Computed values

Bi4In3Mg2 [C2/m] / r²SCAN+rVV10 / electronic density of states at the Fermi level N(E_F) 0.32 per eV per atom
HfZrAl [P63/mmc] / r2SCAN / electronic density of states at the Fermi level N(E_F) 0.86 per eV per atom